Calculated properties

When KAgIBr6 (P1) is calculated with r2SCAN+rVV10, the unit cell volume (Z = 1) is 290.4 Å³.

When AlGa2YN4 (R3m) is calculated with PBE, the unit cell volume (hexagonal axes, 24 atoms) is 256.1 Å³.

We ran PET-OMat-S (machine-learned potential) on NbSiC2 (P-4m2) and found that its cell volume is 49.94 Å³ and its number of atoms in the cell is 4.

We ran PET-MAD-S 1.6+D3(BJ) (machine-learned potential) on Ga2In3Al3P2As6 (Cm) and found that its volume of the unit cell is 763.0 Å³, its number of formula units Z is 2 and its volume per atom is 23.85 Å³.

We ran rev-vdW-DF2 on Mo2S3Se (P3m1) and found that its conventional cell volume (6 atoms) is 110.8 Å³.

We ran r2SCAN+U on Pr2NiO4 (I4/mmm) and found that its unit cell volume (14 atoms) is 184.4 Å³ and its volume per atom is 13.17 Å³.

When Ga2Co3Fe (P4/mmm) is calculated with r2SCAN, the unit-cell volume is 69.72 Å³ and the number of formula units Z is 1.

We ran HISS on Zn4Ag4Li (I4/mmm) and found that its unit-cell volume (18 atoms) is 284.3 Å³ and its volume per atom is 15.80 Å³.

We ran PBEsol on cobalt digermanide (Fm-3m) and found that its cell volume V (12 atoms) is 174.3 Å³ and its volume per atom is 14.53 Å³.

When AlYB4 (Pbam) is calculated with r2SCAN, the cell volume V is 244.8 Å³ and the number of formula units Z is 4.

We ran PBEsol on YZr3N4 (Pm-3m) and found that its volume of the conventional unit cell (8 atoms) is 98.52 Å³.

When IrLiTeO6 (P-31c) is calculated with r2SCAN, the cell volume (18 atoms) is 210.8 Å³.

When TiCsKRbOF5 (Imm2) is calculated with PBEsol, the conventional cell volume (20 atoms) is 416.4 Å³.

We ran PET-OMat-S (machine-learned potential) on NbPt (P2/m) and found that its unit cell volume is 99.22 Å³ and its number of atoms in the cell is 6.

When rutile-type ZrO2 (P42/mnm) is calculated with HSE06, the unit cell volume (Z = 2) is 76.63 Å³.

We ran PBEsol on GaSc2N3 (I4/mmm) and found that its conventional cell volume is 128.6 Å³ and its number of atoms in the cell is 12.

When zinc antimonate (P42/mnm) is calculated with vdW-DF2, the volume of the conventional unit cell (Z = 2) is 224.3 Å³ and the volume per atom is 12.46 Å³.

When Al5Mn8V11 (C2/m) is calculated with PBEsol, the unit cell volume (48 atoms) is 590.9 Å³ and the volume per atom is 12.31 Å³.

When TiThGeO6 (Cm) is calculated with HSE06, the unit cell volume is 226.1 Å³ and the number of atoms in the cell is 18.

When 1T-platinum(IV) selenide is calculated with optB86b-vdW, the conventional cell volume (Z = 1) is 61.77 Å³.

When Al8Nb (I4/mmm) is calculated with rev-vdW-DF2, the unit cell volume (Z = 2) is 297.1 Å³.

We ran r2SCAN on Ca2PrMg4Ge4 (Immm) and found that its unit cell volume is 495.2 Å³, its number of formula units Z is 2 and its volume per atom is 22.51 Å³.

When Sn5Ge3Si4 (P3m1) is calculated with MACE-MPA-0 (machine-learned potential), the unit cell volume (Z = 1) is 325.1 Å³.

When Sr2ScRuO6 (P-1) is calculated with PBEsol, the volume of the conventional unit cell (Z = 1) is 125.2 Å³.

We ran r2SCAN on Al4FeMn3 (P4/mmm) and found that its volume of the unit cell is 108.9 Å³ and its number of atoms in the cell is 8.

We ran PBEsol on ordered Hf0.5Ti0.5C (P4/mmm) and found that its unit-cell volume is 44.64 Å³ and its number of atoms in the cell is 4.

We ran r2SCAN on CdV2O4(OH)2 (Pnma) and found that its conventional cell volume is 451.9 Å³ and its number of atoms in the cell is 44.

We ran PBEsol on WHf5 (P4/mmm) and found that its unit cell volume (6 atoms) is 122.5 Å³.

We ran r2SCAN+rVV10 on TaAg3Se3S (R3m) and found that its conventional cell volume (hexagonal axes) is 684.7 Å³ and its number of formula units Z is 3.

We ran r2SCAN+rVV10 on ZrTlKS3 (P21/m) and found that its conventional cell volume (12 atoms) is 300.5 Å³.

We ran r2SCAN on Zn7PtLa2 (P-4m2) and found that its conventional cell volume is 193.2 Å³ and its number of formula units Z is 1.

When InGeSe3 (R-3) is calculated with vdW-DF3-opt2, the unit cell volume (hexagonal axes) is 765.9 Å³ and the number of formula units Z is 6.